Task: estimate the r2SCAN+rVV10 result for (NO)(PF6) (space group I213).
Answer: unit cell volume 831.6 Å³, number of formula units Z 8 and volume per atom 11.55 Å³

Task: estimate the r²SCAN result for TlBrO3 (space group R3m).
Answer: cell volume V (hexagonal axes, Z = 3) 266.6 Å³ and volume per atom 17.77 Å³

Q: What does GGA-PBEsol give for Fe2La2SiGe3 (space group Cm)?
A: The conventional cell volume is 588.7 Å³, the number of atoms in the cell is 32 and the volume per atom is 18.40 Å³.

Q: What does HSE give for NbTiMo2 (space group Imm2)?
A: The volume of the conventional unit cell (Z = 2) is 129.0 Å³ and the volume per atom is 16.12 Å³.

Q: What does GGA-PBEsol give for LiK3O2 (space group Pn-3m)?
A: The cell volume V is 227.4 Å³ and the number of formula units Z is 2.

Task: estimate the PET-OMat-S (machine-learned potential) result for NaKSi7 (space group P3m1).
Answer: cell volume V (9 atoms) 179.9 Å³

Q: What does GGA-PBEsol give for AlScO3 (space group Imma)?
A: The unit cell volume is 190.6 Å³ and the number of formula units Z is 4.

Task: estimate the r²SCAN result for Ag2FePd3 (space group P4/mmm).
Answer: conventional cell volume 92.34 Å³ and number of formula units Z 1

Q: What does r²SCAN give for Al2InGa3N3P3 (space group P31m)?
A: The conventional cell volume is 190.7 Å³ and the number of atoms in the cell is 12.

Task: estimate the GGA-PBEsol result for PbGe4Si (space group P3m1).
Answer: unit cell volume 149.8 Å³ and number of atoms in the cell 6

Task: estimate the r2SCAN+rVV10 result for α-Zn2BaAs2.
Answer: cell volume V (20 atoms) 456.0 Å³

Q: What does r2SCAN+rVV10 give for SnCaSb2Br4 (space group P2_1/m)?
A: The conventional cell volume is 541.0 Å³ and the number of formula units Z is 2.

Q: What does PET-OMat-S (machine-learned potential) give for Al3Sr2Ge (space group Pmm2)?
A: The conventional cell volume (Z = 1) is 162.7 Å³ and the volume per atom is 27.11 Å³.

Q: What does EAM (force field) give for Al3Ni (space group C2/m)?
A: The volume of the conventional unit cell (Z = 2) is 122.8 Å³.

Task: estimate the HISS result for ZrRuRhZn (space group Pmmm).
Answer: cell volume V 60.04 Å³ and number of formula units Z 1

Task: estimate the r2SCAN+rVV10 result for Cd2LaCsS4 (space group R-3m).
Answer: unit cell volume (hexagonal axes) 687.4 Å³, number of formula units Z 3 and volume per atom 28.64 Å³

Task: estimate the PET-OMAD-S (machine-learned potential) result for Nb5Ta4 (space group I4/mmm).
Answer: unit cell volume (18 atoms) 316.7 Å³

Task: estimate the GGA-PBEsol result for MnMo2VB8 (space group R3m).
Answer: conventional cell volume (hexagonal axes) 297.0 Å³, number of atoms in the cell 36 and volume per atom 8.250 Å³

Q: What does GGA-PBEsol give for Co2PdFe4Mn (space group Pmmm)?
A: The cell volume V is 93.12 Å³ and the number of formula units Z is 1.

Task: estimate the PET-OMat-S (machine-learned potential) result for USb (space group Pm-3m).
Answer: cell volume 51.71 Å³ and number of formula units Z 1

Task: estimate the r²SCAN result for V2GdB6 (space group P6/mmm).
Answer: unit cell volume 81.63 Å³ and number of atoms in the cell 9

Q: What does GGA-PBE give for α-ThSi2-type LaSi2 (space group I41/amd)?
A: The unit cell volume (12 atoms) is 261.1 Å³ and the volume per atom is 21.76 Å³.

Task: estimate the SevenNet-0 (machine-learned potential) result for Cd8Se3STe4 (space group P3m1).
Answer: unit cell volume (16 atoms) 521.6 Å³ and volume per atom 32.60 Å³

Task: estimate the r²SCAN result for Zn2CdMgAs4 (space group P2_1).
Answer: unit cell volume 339.7 Å³, number of atoms in the cell 16 and volume per atom 21.23 Å³